With PBEsol+DMFT, we obtain for Ni2 Si1 in I4/mmm an electronic heat capacity coefficient γ of 6.234 mJ/(mol K²).
Calculations on orthorhombic PdSi (under 3 GPa pressure) with PBEsol+DMFT yield an electronic heat capacity coefficient γ of 1.104 mJ/(mol K²).
Calculations on As1 Mo1 in P-6m2 with PBEsol+DMFT yield an electronic heat capacity coefficient γ of 2.424 mJ/(mol K²).
Calculations on Pt2 Rh1 Zn1 in P4/mmm with PBEsol+DMFT yield an electronic heat capacity coefficient γ of 7.204 mJ/(mol K²).
Calculations on the (100) surface of Zr2Rh2Ag in P4/mbm (3.7 Å film) with PBEsol+DMFT yield an electronic heat capacity coefficient γ of 8.630 mJ/(mol K²).
With PBEsol+DMFT, we obtain for the (001) Al4 Fe1 La1 surface in Pmma (d_slab = 6.9 Å) an electronic heat capacity coefficient γ of 22.470 mJ/(mol K²).
Calculations on Pd3C in R-3c with PBEsol+DMFT yield an electronic heat capacity coefficient γ of 3.536 mJ/(mol K²).
Calculations on CrCo7 in P4/mmm with PBEsol+DMFT yield an electronic heat capacity coefficient γ of 76.216 mJ/(mol K²).
Calculations on the (11-20) Co1 Pt2 Rh1 surface in R-3m (d_slab = 4.0 Å) with PBEsol+DMFT yield an electronic heat capacity coefficient γ of 81.08 mJ/(mol K²).
Calculations on B2 CoGa in Pm-3m with PBEsol+DMFT yield an electronic heat capacity coefficient γ of 3.754 mJ/(mol K²).
With PBEsol+DMFT, we obtain for Hf2 Mo1 N2 Ti1 in Amm2 an electronic heat capacity coefficient γ of 7.674 mJ/(mol K²).
With PBEsol+DMFT, we obtain for a film, in (11-20) orientation, of Fe2 La1 Si1 (~8 Å thick, indexed on the ordered crystal's axes, outermost Fe replaced by Os) an electronic heat capacity coefficient γ of 35.112 mJ/(mol K²).
Calculations on B4 Co3 Fe1 in Pm with PBEsol+DMFT yield an electronic heat capacity coefficient γ of 30.856 mJ/(mol K²).
With PBEsol+DMFT, we obtain for Se2 V1 in R3m an electronic heat capacity coefficient γ of 14.418 mJ/(mol K²).
With PBEsol+DMFT, we obtain for W2MoCo3 in Pmm2 (at 6 GPa) an electronic heat capacity coefficient γ of 19.488 mJ/(mol K²).
With PBEsol+DMFT, we obtain for B19 TiPt in Pmma (uniaxially strained by +4.5% along [010]) an electronic heat capacity coefficient γ of 7.398 mJ/(mol K²).
With PBEsol+DMFT, we obtain for Nb1 Ni2 Se1 Te2 in P2_1/m an electronic heat capacity coefficient γ of 8.298 mJ/(mol K²).
With PBEsol+DMFT, we obtain for Al1 Fe1 Re1 Ru1 in F-43m (lattice fixed to that of MnRuFeAl) an electronic heat capacity coefficient γ of 42.08 mJ/(mol K²).
Calculations on Sc5RhZn4 in P4/mmm with PBEsol+DMFT yield an electronic heat capacity coefficient γ of 20.11 mJ/(mol K²).
Calculations on the (100) Mo1 Ni2 Pt1 surface in I-4m2 (d_slab = 7.3 Å) with PBEsol+DMFT yield an electronic heat capacity coefficient γ of 9.604 mJ/(mol K²).
With PBEsol+DMFT, we obtain for Ru1 Y1 in Pm-3m an electronic heat capacity coefficient γ of 3.500 mJ/(mol K²).
Calculations on Co7 Ir1 in Fm-3m with PBEsol+DMFT yield an electronic heat capacity coefficient γ of 102.80 mJ/(mol K²).
Calculations on Pd2 Ta3 in I4/mmm with PBEsol+DMFT yield an electronic heat capacity coefficient γ of 9.255 mJ/(mol K²).
With PBEsol+DMFT, we obtain for Co1 Ni3 in P6_3/mmc (under biaxial strain of -2.4% in the (0001) plane) an electronic heat capacity coefficient γ of 84.08 mJ/(mol K²).